{"formula": "Ni15NbSi4", "sg": "No. 123", "xc": "r2SCAN meta-GGA", "energy above the hull (EAH) [meV/atom]": 12, "cohesion energy [eV/atom]": 5.14, "total density of states (TDOS) at EF [per eV per atom]": 0.21, "unrenormalized Sommerfeld coefficient γ0 [mJ/(mol K²)]": 9.8, "theoretical density [g/cm3]": 8.40}
{"formula": "BiLiS2", "sg": "No. 164", "xc": "r2SCAN+rVV10, harmonic", "ω_upper/ω_lower of the lowest phonon gap (r2SCAN, 1 if none)": 1, "phonon zero-point energy computed with the r2SCAN functional [meV/atom]": 29.7, "vibrational contribution to the entropy at 298 K using the r²SCAN functional [J/(mol K)]": 143.6}
{"formula": "SnRh3Sc2", "sg": "No. 164", "xc": "r2SCAN meta-GGA", "energy above the hull (EAH) [meV/atom]": 18, "cohesion energy [eV/atom]": 5.57, "total density of states (TDOS) at EF [per eV per atom]": 0.59, "unrenormalized Sommerfeld coefficient γ0 [mJ/(mol K²)]": 8.40, "theoretical density [g/cm3]": 8.70, "ΔHf (incl. SOC) [eV/atom]": -0.964}
{"formula": "GaZnPdRu", "sg": "No. 47", "xc": "r2SCAN meta-GGA", "energy above the hull (EAH) [meV/atom]": 19, "cohesion energy [eV/atom]": 4.12, "total density of states (TDOS) at EF [per eV per atom]": 0.33, "unrenormalized Sommerfeld coefficient γ0 [mJ/(mol K²)]": 3.16, "theoretical density [g/cm3]": 10.39}